Calculated properties

Task: estimate the r²SCAN+D3(BJ)+SOC result for Cd substituting for Pd (site 2 of 2) in D022 TaPd3 (I4/mmm) (1 in 27) (remark: doubtful: it includes the strain energy of another functional's geometry).
Answer: substitution energy 1.20 eV

Task: estimate the PET-OMat-S (machine-learned potential) result for an iridium atom occupying a rhodium lattice site in TaNbMoRh (F-43m) (1 of 8 replaced).
Answer: substitution energy -0.34 eV

Task: estimate the DFT (PBEsol) result for O substituting for P in SrPdP (I41md) (1 in 10).
Answer: substitution energy -0.09 eV

Q: What does SevenNet-0 (machine-learned potential) give for a ruthenium atom occupying a selenium lattice site (site 3 of 3) in HfSe$_3$ (P2$_1$/m) (1 of 24 replaced) (remark: doubtful: it includes the strain energy of another functional's geometry)?
A: The substitution energy is 2.99 eV.

Task: estimate the DFT (PBEsol) result for Au substituting for Pd in PdCu4 (C2/m) (1 in 6).
Answer: substitution energy 0.23 eV

Q: What does DFT (PBEsol) give for W substituting for Ru in RuN2 (Pnnm) (1 in 8)?
A: The substitution energy is -0.56 eV.

Q: What does vdW-DF3-opt1 give for an yttrium atom occupying a scandium lattice site in Sc$_2$TiNbGe$_2$ (P-4m2) (1 of 8 replaced) (remark: doubtful: it includes the strain energy of another functional's geometry)?
A: The substitution energy is 0.19 eV.

Task: estimate the DFT (PBEsol) result for an antimony atom occupying a germanium lattice site (site 5 of 5) in SnGe$_5$ (P2$_1$) (1 of 20 replaced).
Answer: substitution energy 0.25 eV